Simulation summary

DFT (r2SCAN) gives Sr2Ag4GaSn3 [P-4m2, #115] an average QTAIM charge of Sr of 1.42 e, an average QTAIM charge of Ag of -0.56 e, an average QTAIM charge of Ga of -0.03 e and an average QTAIM charge of Sn of -0.19 e.